| Formula | Space group | Functional | Remark | ω_max(Γ) [1/cm] |
|---|---|---|---|---|
| Ni3ScSi2 | P6/mmm, #191 | MACE-MPA-0 (machine-learned potential) | without LO-TO splitting | 397 |
| GaPbSc3 | Pm-3m, #221 | PBEsol | without LO-TO splitting | 353 |